First-principles data

r²SCAN gives LiScSiO4 (space group Pnma) a unit-cell volume of 298.8 Å³, a number of atoms in the cell of 28 and a volume per atom of 10.67 Å³.
HSE predicts that Au7Ag2 (space group P-31m) has a unit-cell volume (Z = 1) of 157.7 Å³.
r²SCAN+rVV10 predicts that magnesium telluride (space group Pnnm) has a unit-cell volume of 270.1 Å³ and a number of atoms in the cell of 8.
r²SCAN gives CaTm3HO2F6 (space group P21/m) a unit-cell volume of 335.9 Å³ and a number of formula units Z of 2.
r²SCAN gives CaCdIn4Sn2 (space group P4/mmm) a unit-cell volume (8 atoms) of 209.8 Å³ and a volume per atom of 26.22 Å³.
SevenNet-l3i5 (machine-learned potential) gives Eu2STe (space group P4/mmm) a unit-cell volume of 123.4 Å³, a number of formula units Z of 1 and a volume per atom of 30.85 Å³.
r²SCAN+rVV10 predicts that Cs3Ce2NpTe6 (space group C2/m) has a unit-cell volume of 1002 Å³ and a number of atoms in the cell of 24.
LDA predicts that Y2Tl2SSe3 (space group P3m1) has a unit-cell volume of 207.7 Å³, a number of atoms in the cell of 8 and a volume per atom of 25.96 Å³.